## scandium bismuth selenide Sc2BiSe in R-3m, #166, (10-11) surface plane, top layer half a plane of Se, then Sc
r²SCAN results
surface energy: 0.7 J/m²

## YCuGa2 intermetallic in R-3m, #166
r²SCAN results
colour CIELAB (L*): 70
colour CIELAB (a*): 3
colour CIELAB (b*): 2
colour CIELAB (C*): 4